Computed values

vdW-DF2 predicts that rhombohedral tantalum diselenide [R-3m, #166] has a unit cell volume (hexagonal axes, Z = 3) of 228.6 Å³.
r2SCAN predicts that YPb2Ge [Cmcm] has a unit cell volume (Z = 4) of 437.6 Å³.